Formula; Space group; Functional; Remark; Result
BiGaPd₄; Pmna; DFT (r2SCAN); -; "real dielectric function ε1(633 nm) -5.5; imaginary dielectric function ε2(633 nm) 18"
Si₀.₈₁La₀.₁₉O₁.₄₈₂N₀.₂₈₂ glass; -; r2SCAN+rVV10; a learned potential made the glass; "harmonic vibrational heat capacity per unit mass at 500 K 0.719 kJ/(kg K); harmonic vibrational heat capacity per unit mass at 600 K 0.763 kJ/(kg K)"